| crystal | space group | system | theory | remark | result |
|---|---|---|---|---|---|
| TmPdIn | No. 189 | - | DFT-r2SCAN | - | electron phonon coupling lambda 0.62; three lowest branches share of lambda 29 %; superconducting temperature without 4f moments 1.8 K; superconducting temperature anisotropic without 4f moments 2.0 K; superconducting temperature by McMillan's formula without 4f moments 1.9 K; superconducting temperature by Allen and Dynes formula without 4f moments 2.0 K |
| PdSb2F12 | No. 2 | - | r²SCAN+rVV10 | - | highest phonon frequency 718 cm-1; highest longitudinal phonon frequency at gamma 718 cm-1; mean phonon frequency 306 cm-1; Debye temperature of the mean phonon frequency 586 K; widest phonon gap 50 cm-1; zero point energy 56.8 meV/atom |
| La2SnSe4 | No. 12 | - | r²SCAN+rVV10 | - | shear modulus 17.1 GPa; Young's modulus 44.8 GPa; Poisson ratio 0.31; density 5.27 g/cm³; hydrostatic bulk modulus 35.4 GPa; universal anisotropy index 0.84 |
| tetragonal MgGeAs2 (110) covered by cubic Ag (110) | - | - | r²SCAN+rVV10 | this method failed a lab check: work of separation | work of separation 1.29 J/m² |
| Ni2Pt2Cu | No. 71 | - | DFT-r2SCAN | - | field gradient Vzz (Ni) 2.84 ×10²¹ V/m²; quadrupole coupling size (Ni) 11.1 MHz; highest NQR line (Ni) 5.56 MHz; field gradient Vzz (Cu) -0.80 ×10²¹ V/m²; field gradient's asymmetry (Cu) 0.41 |
| K3BrF6 | No. 14 | - | r²SCAN+SOC | - | valence spin splitting 0.00 meV; valence spin splitting coefficient α 0.00 eV Å; conduction spin splitting 0.00 meV; conduction spin splitting coefficient α 0.00 eV Å |
| BiRhS | P213 | at 600 K | DFT-r2SCAN | - | cubic forces at classical thermal displacements percent of harmonic 20; four phonon percent of heat carrying phonons scattering 9; tunnelling percent of conductivity 1 |
| V2Mn3Al | No. 65 | - | PET-OMat-S (machine-learned potential) | - | lowest optical phonon at the zone centre (negative if imaginary) 169.3 cm⁻¹ |